DFT results

Calculations on BiSc2TeO8 in Cmmm with DFT-r2SCAN yield a DOS at E_F of 0.098 per eV per atom.

Calculations on MnCrSbF6 in C2/c with r2SCAN+U yield a theoretical minimum vertical gap between the valence and conduction bands of 1.37 eV and a theoretical electronic band gap E_g with SOC included of 1.26 eV.

Calculations on FrRbK2Cl4 in P2/m with SCAN+rVV10 yield a theoretical band gap E_g of 5.24 eV.

With DFT-r2SCAN, we obtain for Co2P in Pnma a mean atoms-in-molecules (AIM) charge on Co of 0.25 e and a mean atoms-in-molecules (AIM) charge on P of -0.49 e.

Calculations on 2H-MoTe2 in P63/mmc with DFT-r2SCAN yield a hole effective mass in the Fröhlich model of 1.4 m0 and a Fröhlich effective mass for electrons of 0.54 m0.

With r2SCAN+rVV10, we obtain for Li4CrO5 in C2/c a total magnetic moment per atom of 0.00 μ_B/atom.

Calculations on Rb2MgWO2(PO4)2 in P1 with DFT-HSE06 yield a theoretical minimum vertical gap between the valence and conduction bands of 4.70 eV.

Calculations on BaWN3 in P21/c with DFT-r2SCAN yield a theoretical minimum vertical gap between the valence and conduction bands of 1.80 eV.